DFT results

crystal  symmetry  theory  colour CIELAB (L*)  colour CIELAB (a*)  colour CIELAB (b*)  colour CIELAB (C*)
Nb2WMo8  C2/m  r²SCAN  82  0.00  0.00  1
TiTaMn2  Fm-3m  r²SCAN  79  -2  -3  4
AuGe3Te4  Imm2, orthorhombic  r²SCAN+rVV10  90  0.00  0.00  0.00
PRh4Sn3  Pm, monoclinic  r²SCAN  76  1  4  4
Ag3Ga4InSr2  P-4m2, tetragonal  r²SCAN  82  -1  11  11
Au5BiMg  P4/mmm, tetragonal  r²SCAN  89  0.00  7  7
Ge2NdPd2  I4/mmm, tetragonal  r²SCAN  71  5  7  9
AsCTiV  P-6m2, hexagonal  r²SCAN  76  -1  9  9
CuNi2Zn  P4/mmm, tetragonal  r²SCAN  81  1  3  3
YZnIn6  P4/mmm  r²SCAN  92  -1  1  1
La2Pt8Ge  Amm2  r²SCAN  81  2  4  5
AlScZn2  Cmcm, orthorhombic  r²SCAN  81  -1  1  1
LiRh2Si  Fm-3m  r²SCAN  76  1  1  2
B2CuHf2  Cmmm, orthorhombic  r²SCAN  69  2  3  3
As2ScY2  P4/mbm, tetragonal  r²SCAN  69  2  0.00  2
MgRu6Si5  Immm  r²SCAN  67  -3  -5  6
Tl3AuO6  P-1  r²SCAN  59  0.00  -1  1
ScZn2  Imma, orthorhombic  r²SCAN  75  5  9  10
AgAuCa4Pd2  R-3m, rhombohedral  r²SCAN  86  0.00  18  18
La2SiZn2  C2/m, monoclinic  r²SCAN  77  -2  4  4
Ag2BaIn2  C2/c, monoclinic  r²SCAN  81  2  4  5
CaLa7  Fm-3m, cubic  r²SCAN  87  -1  0.00  1
NbSi10W4  I4/mmm, tetragonal  r²SCAN  74  0.00  -5  5
BaInPd2  Pmmn, orthorhombic  r²SCAN  78  1  11  12